First-principles data

## K4Cm2(CO3)3F4 (C2)
DFT (r2SCAN) results
energy above hull: 0.0 meV/atom
cohesive energy: 5.47 eV/atom
density: 4.60 g/cm³
net moment: 0.00 μB per formula unit
formation energy with spin-orbit coupling: -2.599 eV/atom

## Pd6Zn2P (P-62m)
DFT (r2SCAN) results
nearest neighbours (Pd–P): 2.35 Å
nearest neighbours (Pd–Zn): 2.58 Å

## 2H-molybdenum disulfide, sulfur vacancy
DD-RSH-CAM results
remark: The perfect crystal gains by a distortion that a defect or a carrier set off in another calculation, so it is probably unstable at 0 K, and these numbers are for the undistorted form
zero phonon line (hole capture at charge -1): 0.82 eV
relaxation energy (hole capture at charge -1): 0.08 eV
emission peak if radiative (hole capture at charge -1): 0.74 eV
emission width at 300 K (hole capture at charge -1): 0.15 eV

## BaIn (Cmcm)
DFT (r2SCAN) results
elastic constant (C11): 50.8 GPa
elastic constant (C12): 10.0 GPa
elastic constant (C13): 10.2 GPa
elastic constant (C22): 42.7 GPa
elastic constant (C23): 19.6 GPa
elastic constant (C33): 42.7 GPa

## C13H22O (P2_1)
r2SCAN+rVV10 results
elastic constant (C11): 13.9 GPa
elastic constant (C12): 7.3 GPa
elastic constant (C13): 7.7 GPa
elastic constant (C22): 13.0 GPa
elastic constant (C23): 6.4 GPa
elastic constant (C33): 13.8 GPa

## MgPd9Al2 (P4/mmm)
DFT (r2SCAN) results
interband ε2 (0.5 eV): 75
interband ε2 (0.75 eV): 40
interband ε2 (1 eV): 29
interband ε2 (1.25 eV): 21
interband ε2 (1.5 eV): 22
interband ε2 (2 eV): 28

## Cr(NH3)2HP2O7·3H2O (P-1)
r2SCAN+U+rVV10 results
formation energy: -1.38 eV per atom

## C12H16N6Zn (Fddd)
r2SCAN+rVV10 results
hole mass (along c): 7.4 m_e
hole mass (along a): 12 m_e
hole mass (along b): 16 m_e